First-principles data

| formula | symmetry | case | functional | remark | result |
|---|---|---|---|---|---|
| amorphous Si54Li30Al16 oxide | - | - | r2SCAN+rVV10 | a learned potential made the glass | gravimetric density 2.393 g/cm^3; Young's modulus E 72.6 GPa; cation coordination number (mean) 3.92; avg. bond length 1.754 Å; formation energy E_f -2.92 eV atom⁻¹ |
| amorphous Sn0.5Ge0.28W0.17Al0.05O2.15 | - | - | r2SCAN+rVV10 | a learned potential made the glass | specific mass 5.74 g/cm^3 |
| ZnSiAsP | I212121 | 1 + 1 superlattice | HSE06 | - | volumetric mass density 4.081 g/cm^3; average distance from each atom to its closest neighbor 2.319 Å; unit cell dimension a 5.486 Å; unit cell dimension b 5.530 Å; c-axis length 10.69 Å; P–neighbour distance averaged over the 4 closest atoms 2.332 Å |
| AlGeO5Y | C2/c, no. 15 | - | r2SCAN | - | volumetric mass density 4.98 g/cm^3 |
| DyNbO4 | I4_1/a, no. 88 | - | r2SCAN | - | volumetric mass density 7.17 g/cm^3; decomposition energy (negative if stable) -111 meV per atom |
| CaBe2Ge2-type As2CeNi2 | - | - | r2SCAN | - | volumetric mass density 8.17 g/cm^3 |
| amorphous Al58B25La17 oxynitride with 38% N | - | - | r2SCAN+rVV10 | a learned potential made the glass | gravimetric density 3.736 g/cm^3; Young's modulus E 120.391 GPa; cation coordination number (mean) 4.342; avg. bond length 1.957 Å; formation energy E_f -2.425 eV atom⁻¹ |
| N6ScZr5 | C2/m, no. 12 | - | r2SCAN | - | volumetric mass density 6.79 g/cm^3; decomposition energy (negative if stable) 6 meV per atom; energy of cohesion 7.09 eV atom⁻¹; DOS at EF 0.28 per eV per atom |
| amorphous Ge39Sb25S21Se15 | - | - | r2SCAN+rVV10 | a learned potential made the glass | gravimetric density 4.786 g/cm^3; Young's modulus E 34.523 GPa; average coordination number Z 3.047; avg. bond length 2.529 Å; formation energy E_f -0.044 eV atom⁻¹ |
| AsCuGeTe | I2_12_12_1, no. 24 | - | r2SCAN+rVV10 | - | volumetric mass density 5.87 g/cm^3; decomposition energy (negative if stable) 44 meV per atom; energy of cohesion 3.48 eV atom⁻¹ |
| Fe15O16 | P-1, no. 2 | - | r2SCAN+U+rVV10 | - | volumetric mass density 5.60 g/cm^3; decomposition energy (negative if stable) 31 meV per atom |
| ordered SrIn3.5Ga0.5 | P-4m2, no. 115 | - | r2SCAN | - | volumetric mass density 6.14 g/cm^3 |